Computed values

r2SCAN meta-GGA gives WTc₂C₃ (space group P-62m) a volume of the unit cell of 59.88 Å³ and a number of atoms in the cell of 6.

r2SCAN meta-GGA predicts that Ag5AuAl4Si4O18 (space group I41/amd) has a volume of the unit cell (128 atoms) of 2266 Å³ and a volume per atom of 17.70 Å³.

DFT-LDA gives ordered PbS₀.₂₅Se₀.₃₇₅Te₀.₃₇₅ (space group Pmm2) a volume of the unit cell of 458.7 Å³ and a number of atoms in the cell of 16.

DFT (PBE) gives TiO2 (space group P3221) a volume of the unit cell of 181.5 Å³, a number of formula units Z of 3 and a volume per atom of 20.16 Å³.

HSEsol gives pyrite-type MgTe₂ (space group Pa-3) a volume of the unit cell (12 atoms) of 341.6 Å³.

DFT (PBEsol) gives MoReO6 (space group P4mm) a volume of the unit cell of 107.3 Å³, a number of atoms in the cell of 8 and a volume per atom of 13.41 Å³.

DFT-LDA gives HfZrCSe (space group P-6m2) a volume of the unit cell (8 atoms) of 122.8 Å³.

r2SCAN meta-GGA gives La6TeO12 (space group R-3) a volume of the unit cell (hexagonal axes, Z = 3) of 921.7 Å³ and a volume per atom of 16.17 Å³.

HSE06 hybrid DFT predicts that TaRe3 (space group P4/nmm) has a volume of the unit cell (Z = 2) of 123.7 Å³.

PBEsol+SOC predicts that InGe (space group I-4m2) has a volume of the unit cell (Z = 2) of 88.33 Å³.

r²SCAN+rVV10 predicts that CaNiSi₂ (space group Cmcm) has a volume of the unit cell (16 atoms) of 264.6 Å³ and a volume per atom of 16.54 Å³.

r2SCAN meta-GGA gives PbY₂NpO₈ (space group Cmmm) a volume of the unit cell of 349.0 Å³ and a number of formula units Z of 2.

r2SCAN meta-GGA gives ordered Zn₀.₅Cd₀.₅S₀.₂₅Se₀.₇₅ (space group P-42₁m) a volume of the unit cell of 396.8 Å³, a number of atoms in the cell of 16 and a volume per atom of 24.80 Å³.

DFT (PBEsol) predicts that pyrite-type RuS₂ (space group Pa-3) has a volume of the unit cell of 173.6 Å³ and a number of atoms in the cell of 12.

rVV10 predicts that C₄H₅ClN₂O₄ (space group P2₁/c) has a volume of the unit cell (64 atoms) of 642.6 Å³ and a volume per atom of 10.04 Å³.

r²SCAN+rVV10 gives Ga₂AlN₃ (space group Imm2) a volume of the unit cell of 132.2 Å³ and a number of formula units Z of 2.